Formula, Symmetry, Functional, Result
titanium aluminum oxide (Ti₆Al₂O), "P-3m1, trigonal", vdW-DF-cx, cell volume (9 atoms) 133.9 Å³
LiAgS, F-43m, MACE-MPA-0 (machine-learned potential), cell volume 221.9 Å³; number of atoms in the cell 12
cadmium zinc tin arsenide (CdZn₇Sn₈As₁₆), "I-4, tetragonal", HSEsol, cell volume (64 atoms) 1603 Å³
silver tin chloride (Ag₂SnCl₆), "R-3, rhombohedral", vdW-DF3-opt1, cell volume (hexagonal axes) 631.8 Å³; number of formula units Z 3
W-Fe-Ni compound WFe₂Ni₅, "I4/mmm, tetragonal", r2SCAN, cell volume (Z = 2) 183.0 Å³
4H-Ag, P63/mmc, SCC-DFTB (tight binding), cell volume (4 atoms) 77.06 Å³
W-Ir compound WIr, "P4/mmm, tetragonal", PET-MAD-S 1.6 (machine-learned potential), cell volume (Z = 1) 29.90 Å³; volume per atom 14.95 Å³
gallium bismuth sulfide (GaBiS), "C2/m, monoclinic", HSE06+D3(BJ), cell volume (Z = 4) 301.8 Å³
lanthanum gallium aluminum oxide (La₂GaAlO₆), "C2/m, monoclinic", PBE, cell volume 235.1 Å³; number of formula units Z 2
cubic perovskite BaMoO₃, "Pm-3m, cubic", PBE, cell volume 67.24 Å³; number of formula units Z 1
lithium platinum boride (LiPt₃B), "P6/mmm, hexagonal", r2SCAN, cell volume 143.3 Å³; number of atoms in the cell 10
Ge1 Se1 Sn1 Te1, "P2₁/m, monoclinic", rev-vdW-DF2, cell volume 225.1 Å³; number of atoms in the cell 8; volume per atom 28.14 Å³
As2 P2 Pb1 Si2 Sn1, "Cm, monoclinic", PBEsol, cell volume (32 atoms) 622.8 Å³; volume per atom 19.46 Å³
Pt1 Se1 Te1, "P3m1, trigonal", optB86b-vdW, cell volume (Z = 1) 67.77 Å³
thallium arsenide (TlAs), "P2₁2₁2₁, orthorhombic", r²SCAN+rVV10, cell volume 452.0 Å³; number of formula units Z 8
Sr2PbO4-type Cd₂SnO₄, -, HSE06, cell volume (14 atoms) 177.2 Å³
C1 N2 Nb4, "I4/mmm, tetragonal", PBEsol, cell volume 166.9 Å³; number of atoms in the cell 14
ordered Sn₀.₅Ge₀.₅C, "Cmmm, orthorhombic", BLYP, cell volume 252.6 Å³; number of atoms in the cell 16
O5 Os2 P1, "I4₁/amd, tetragonal", PBEsol, cell volume 371.3 Å³; number of formula units Z 4; volume per atom 11.60 Å³
MgCdSe2, P-4m2, PBEsol, cell volume (8 atoms) 217.0 Å³; volume per atom 27.12 Å³
niobium oxide (Nb₂O₅), "I4/mmm, tetragonal", SevenNet-l3i5 (machine-learned potential), cell volume (14 atoms) 275.4 Å³; volume per atom 19.67 Å³
AgFeS2, I-42d, r2SCAN, cell volume (16 atoms) 332.3 Å³
Lu2TlB3, P-3m1, r²SCAN+rVV10, cell volume 173.6 Å³; number of atoms in the cell 12; volume per atom 14.47 Å³
Ge2 O6 Ti1, "C2, monoclinic", PBEsol, cell volume (Z = 2) 273.4 Å³